DFT results

We ran PET-OMat-S (machine-learned potential) on B₂NP in P3m1 and found that its conventional cell volume is 105.0 Å³ and its number of atoms in the cell is 12.
We ran SevenNet-l3i5 (machine-learned potential) on BaO₄I₂ in Ccce and found that its unit cell volume (Z = 4) is 659.2 Å³.
When KNa2RbAg2Bi2 in Pm is calculated with r2SCAN meta-GGA, the unit-cell volume is 264.9 Å³ and the number of formula units Z is 1.
When InB3P4 in P-43m is calculated with PET-OMAD-S (machine-learned potential), the volume of the conventional unit cell (8 atoms) is 116.9 Å³ and the volume per atom is 14.62 Å³.
When Ce2BiON in I-4m2 is calculated with r2SCAN meta-GGA, the unit cell volume (10 atoms) is 213.2 Å³.
We ran HSE06 hybrid DFT on TaTiAu₈ in Cmmm and found that its conventional cell volume is 347.3 Å³, its number of atoms in the cell is 20 and its volume per atom is 17.36 Å³.
We ran DFT (PBEsol) on Ir₂Rh₃ in P2₁/m and found that its cell volume (10 atoms) is 137.1 Å³.
When Ni3Cu in P-6m2 is calculated with r2SCAN meta-GGA, the cell volume is 43.08 Å³, the number of formula units Z is 1 and the volume per atom is 10.77 Å³.
When LiZnGe3N5 in P21 is calculated with r2SCAN meta-GGA, the volume of the conventional unit cell (20 atoms) is 223.2 Å³.
When KTiO(BO₃) in P3 is calculated with DFT (PBE), the volume of the unit cell is 96.11 Å³ and the number of atoms in the cell is 7.
When ordered Hf₀.₅Ti₀.₅Tc in Fm3̄m is calculated with r2SCAN meta-GGA, the unit cell volume (16 atoms) is 255.5 Å³.
When PdO₂F₂ in P1̄ is calculated with rev-vdW-DF2, the volume of the conventional unit cell (Z = 2) is 128.1 Å³ and the volume per atom is 12.81 Å³.